{"compound": "Sr4SnTe5", "space_group": "I4/mmm", "method": "HSE06+SOC", "conductivity-to-relaxation-time ratio (undoped, a direction, 600 K) [×10¹⁸ per Ω m s]": 0.00043, "conductivity-to-relaxation-time ratio (undoped, a direction, 900 K) [×10¹⁸ per Ω m s]": 0.021}
{"compound": "NbIr", "space_group": "Pmma", "experiment": "NbIr (CuAu type, P4/mmm): bulk modulus 301 GPa", "method": "r²SCAN", "bulk modulus K [GPa]": 272}
{"compound": "diamond cubic Si", "space_group": "Fd-3m", "system": "C on Si's site next to Ga on Si's site", "method": "HSE", "net magnetic moment of the defect with charge -1 [Bohr magnetons]": 0}
{"compound": "α-SnS", "space_group": "Pnma", "system": "Li on Sn's site", "method": "r²SCAN+rVV10 with HSE06 band edges", "transition level ε(-/0) measured from the VBM [eV]": 0.01, "transition level ε(-/0) measured down from the CBM [eV]": 1.17}
{"compound": "Cs2LiPO4", "space_group": "Cmc21", "method": "r²SCAN", "stiffness coefficient c11 [GPa]": 94.2, "stiffness coefficient c12 [GPa]": 18.6, "stiffness coefficient c13 [GPa]": 15.0, "stiffness coefficient c22 [GPa]": 46.2, "stiffness coefficient c23 [GPa]": 17.2, "stiffness coefficient c33 [GPa]": 62.5}
{"compound": "YOs2GeAs", "space_group": "I4mm", "method": "DFT-LDA", "theoretical band gap [eV]": 0.00}
{"compound": "Sc6RuAl3", "space_group": "P21/m", "method": "r²SCAN", "3d-projected local density of states at the Fermi level per eV per scandium atom": 0.70, "4d-projected local density of states at the Fermi level per eV per ruthenium atom": 0.15, "3p-projected local density of states at the Fermi level per eV per aluminum atom": 0.23}
{"compound": "iron palladium", "space_group": "P4/mmm", "system": "(110) surface", "method": "r²SCAN", "surface energy per unit area [J/m^2]": 1.89}
{"compound": "YLaAl4", "space_group": "F-43m", "method": "HSE", "theoretical band gap [eV]": 0.00}
{"compound": "gamma-calcium orthogermanate", "method": "r²SCAN", "static relative permittivity": 7.8}
{"compound": "SrSc2S4", "space_group": "Pnma", "method": "r²SCAN", "ρ [g/cm3]": 3.34, "energy above the convex hull of competing phases [meV atom⁻¹]": -39, "E_coh per atom [eV atom⁻¹]": 5.41}
{"compound": "Fe8As", "space_group": "I4/mmm", "method": "r²SCAN", "remark": "elastically unstable", "ρ [g/cm3]": 7.91}